Calculated properties

r2SCAN+U run on MoY₃O₆ (R-3) finished: phonon entropy at 50 K = 9 J/(mol K), phonon entropy at 100 K = 41 J/(mol K), phonon entropy at 200 K = 123 J/(mol K), phonon entropy at 298 K = 195 J/(mol K), phonon entropy at 600 K = 348 J/(mol K), phonon entropy at 1000 K = 471 J/(mol K)
PBEsol+DMFT run on Pt₂CoSc₃ (P4/mmm) finished: electronic heat capacity coefficient = 14.868 mJ/(mol K²)
a learned potential, harmonic, on a structure that the potential relaxed and DFT didn't run on AuSbF6 (P-1) finished: first phononic band gap edge ratio from a machine-learned interatomic potential (upper/lower, 1 when there is no gap) = 1.05, ZPE (MLIP) = 53.1 meV/atom, S_vib (298 K, MLIP) = 244.8 J/(mol K)
r²SCAN run on marcasite-type RuSb₂ (Pnnm) finished: phonon entropy at 50 K = 8.1 J/(mol K), phonon entropy at 100 K = 31.5 J/(mol K), phonon entropy at 200 K = 72.0 J/(mol K), phonon entropy at 298 K = 99.3 J/(mol K), phonon entropy at 600 K = 150.3 J/(mol K), phonon entropy at 1000 K = 188.1 J/(mol K)
r²SCAN run on SnSrLa₂O₆ (R-3) finished: lowest q = 0 optical phonon frequency ν_opt (minus sign if imaginary) = 108.2 cm^-1, isotropically averaged linear thermal expansion coefficient (TEC) at room temperature = 1.484 ppm/°C, thermodynamic Grüneisen parameter γ_th at room temperature = 0.196, C_p at room temperature = 208.0 J/(mol K), S(298.15 K) = 244.5 J/(mol K)
r²SCAN run on La4Ni3RuSi4 (P-4m2) finished: E_hull = 40 meV/atom, cohesive energy = 5.30 eV/atom, DOS at E_F = 0.60 per eV per atom, band-structure Sommerfeld coefficient γ_band = 16.9 mJ/(mol K²), density = 6.37 g/cc
r²SCAN run on HfTi2NiRh2Al3 (Amm2) finished: E_hull = 47 meV/atom, cohesive energy = 5.45 eV/atom, DOS at E_F = 0.21 per eV per atom, band-structure Sommerfeld coefficient γ_band = 4.59 mJ/(mol K²), density = 7.51 g/cc, formation energy with SOC = -0.776 eV/atom
PBEsol+DMFT run on Ti₂MgO₄ (Fd-3m), uniaxial ε_[111] = +2.4%, ε_⊥ = 0 finished: electronic heat capacity coefficient = 27.496 mJ/(mol K²)